Calculated properties

crystal, symmetry, case, experimental value, theory, remark, result
Ti3Ni4Sb4, I-42m, electrons, -, HSE06 + SOC, -, absolute Seebeck coefficient S(T = 600 K) at doping level N = 1e+18 cm⁻³ -635 μV K⁻¹; absolute Seebeck coefficient S(T = 600 K) at doping level N = 1e+19 cm⁻³ -446 μV K⁻¹; absolute Seebeck coefficient S(T = 600 K) at doping level N = 1e+20 cm⁻³ -256 μV K⁻¹; absolute Seebeck coefficient S(T = 600 K) at doping level N = 1e+21 cm⁻³ -105 μV K⁻¹
BixSc1−xFeO3 (x = 0.75), "R3c, #161", disordered solid solution, -, r2SCAN+U, -, average first-neighbour Bi–O interatomic distance 2.37 angstrom; average first-neighbour Sc–O interatomic distance 2.18 angstrom
CaLaCuSi3, Fmmm, -, -, r²SCAN, -, reflectance at 450 nm 41 %; reflectance at 550 nm 45 %; reflectance at 633 nm 44 %; reflectance at 650 nm 44 %
PbPdNpO6, P-31c, -, -, r²SCAN, -, energy above the hull (EAH) 45 meV per atom; crystal binding energy relative to isolated atoms 4.92 eV/atom; D_calc 7.98 g/cm3; formation enthalpy with spin-orbit coupling -1.773 eV/atom
Fr2Mg2Te3, C2/m, -, -, r2SCAN+rVV10, -, energy above the hull (EAH) 39 meV per atom; D_calc 5.08 g/cm3; formation enthalpy with spin-orbit coupling -1.172 eV/atom
zinc-blende SiSn, -, +1.5% biaxial strain in the (111) plane, -, r²SCAN, -, calculated energy gap 0.4 eV
La2Ni3PtSn4, P-4m2, -, -, r²SCAN, -, calculated energy gap 0.0 eV
Li2Sc2Zr5N8, "P3m1, #156", -, -, r²SCAN, -, net magnetization 0.0 μB per atom
NbVO5, C2/m, "Mo substituting for Nb, 1 in 6", -, HSE06+D3(BJ), doubtful: it includes the strain energy of another functional's geometry, energy of substitution 3.0 eV
Mg2HgCdSe4, "I-42m, #121", -, -, r2SCAN and r2SCAN+rVV10, signs depend on the cell's orientation, electronic part of the linear electro-optic coefficient r41 2.67 pm/V; electronic part of the linear electro-optic coefficient r63 2.59 pm/V
Sr2HfZrO6, "P21/c, #14", -, -, HSE, -, calculated energy gap 5.6 eV
LuAG (Lu3Al5O12), -, -, refractive index 1.8423 (at 589 nm), r²SCAN, -, high-frequency dielectric constant 3.43; ionic dielectric constant 8.23; index of refraction 1.85; double refraction 0.000; sub-gap reflectivity R 0.089; clamped-ion polarisability 22.5 Å³ per formula unit